Simulation summary

At the DFT-r2SCAN level, orthorhombic BeGeAsP (I212121) (remark: signs depend on the cell's orientation) shows a r63^ion of -0.22 pm/V, a r41^ion of -0.31 pm/V and a r52^ion of -0.39 pm/V.
According to r2SCAN+U, monoclinic Ca3Co3Fe2O12 (Pm) has a density of 4.88 g cm⁻³, an E_compound − E_competing phases of 139 meV/atom and a density of states at the Fermi energy of 0.17 per eV per atom.
At the DFT-r2SCAN level, triclinic silver(II) sulphate (AgSO4) (P-1) (at T = 300 K) shows a C_V of 2.05 MJ/(m³ K).
At the DFT-r2SCAN level, hexagonal BaSr2Al6 (P6/mmm) shows a principal EFG component V_zz at the Ba site of -4.45 ×10²¹ V/m², a η_Q(Ba) of 0.00, a magnitude of the Ba quadrupole coupling constant of 25.4 MHz, a highest ν_NQR(Ba) of 12.7 MHz, a principal EFG component V_zz at the Sr site of -1.01 ×10²¹ V/m² and a η_Q(Sr) of 0.00.